DFT results

r2SCAN predicts that Cs2LiGa3F12 in R-3m has a field gradient Vzz (Cs) of 1.34 ×10²¹ V/m², a field gradient's asymmetry (Cs) of 0.00, a quadrupole coupling size (Cs) of 0.111 MHz, a highest NQR line (Cs) of 0.024 MHz, a field gradient Vzz (Li) of -0.007 ×10²¹ V/m² and a field gradient's asymmetry (Li) of 0.00.
r2SCAN+rVV10 predicts that GeH2I2S in Cmc21 has a field gradient Vzz (Ge) of 8.43 ×10²¹ V/m², a field gradient's asymmetry (Ge) of 0.20, a quadrupole coupling size (Ge) of 40.0 MHz, a highest NQR line (Ge) of 6.64 MHz, a field gradient Vzz (H) of 1.96 ×10²¹ V/m² and a field gradient's asymmetry (H) of 0.10.
r2SCAN predicts that IrMgSrZn2 in P4/mmm has a field gradient Vzz (Sr) of -0.35 ×10²¹ V/m², a field gradient's asymmetry (Sr) of 0.00, a quadrupole coupling size (Sr) of 2.58 MHz, a highest NQR line (Sr) of 0.430 MHz, a field gradient Vzz (Mg) of -4.55 ×10²¹ V/m² and a field gradient's asymmetry (Mg) of 0.00.
r2SCAN gives BaW2O4(PO4)2 in P21/c a field gradient Vzz (Ba) of 9.94 ×10²¹ V/m², a field gradient's asymmetry (Ba) of 0.61, a quadrupole coupling size (Ba) of 56.7 MHz, a highest NQR line (Ba) of 30.1 MHz, a field gradient Vzz (W) of -22.9 ×10²¹ V/m² and a field gradient's asymmetry (W) of 0.56.